Simulation summary

Q: What does PBE give for KNaMgTe2 (space group Ima2)?
A: The unit cell volume is 710.2 Å³, the number of formula units Z is 4 and the volume per atom is 35.51 Å³.

Task: estimate the MACE-MPA-0 (machine-learned potential) result for CoRu (space group C2/m).
Answer: unit cell volume (8 atoms) 98.77 Å³

Task: estimate the r2SCAN result for Rb4Li2BiSb (space group Amm2).
Answer: unit cell volume 649.0 Å³, number of formula units Z 2 and volume per atom 40.56 Å³

Q: What does PET-MAD-S 1.6 (machine-learned potential) give for Ti2CSn (space group C2/m)?
A: The unit cell volume (Z = 2) is 120.8 Å³.

Task: estimate the r2SCAN result for Sn3In (space group Immm).
Answer: unit cell volume 217.6 Å³, number of formula units Z 2 and volume per atom 27.20 Å³

Task: estimate the r2SCAN result for Ir3Se8 (space group R-3).
Answer: unit cell volume (hexagonal axes, 33 atoms) 653.4 Å³

Task: estimate the PET-OMAD-S (machine-learned potential) result for Sr2Pt5Cd5 (space group Amm2).
Answer: unit cell volume (24 atoms) 492.7 Å³

Task: estimate the r2SCAN result for YLa2Cs3O6 (space group C2/m).
Answer: unit cell volume 486.2 Å³ and number of formula units Z 2

Task: estimate the r²SCAN+U+rVV10 result for Mn2Cs3F9 (space group C2).
Answer: unit cell volume 483.3 Å³ and number of formula units Z 2

Task: estimate the PBEsol result for AlAgSe2 (space group R-3m).
Answer: unit cell volume (hexagonal axes, Z = 3) 273.0 Å³

Q: What does LDA give for Zn5S2SeTe2 (space group Imm2)?
A: The unit cell volume is 451.3 Å³ and the number of atoms in the cell is 20.

Q: What does PET-MAD-S 1.6 (machine-learned potential) give for AlBN2 (space group P3m1)?
A: The unit cell volume is 32.83 Å³, the number of atoms in the cell is 4 and the volume per atom is 8.209 Å³.